{"compound": "Cr5B3 (chromium boride)", "space_group": "I4/mcm", "method": "MACE-MPA-0 (a learned potential that was trained on PBE), at its own relaxed structure and not DFT's", "cell volume [Å³]": 293.1, "number of formula units Z": 4, "volume per atom [Å³]": 9.160}
{"compound": "intermetallic BaSr3Pd", "space_group": "I4mm", "method": "SCAN+rVV10", "cell volume [Å³]": 469.5, "number of atoms in the cell": 10}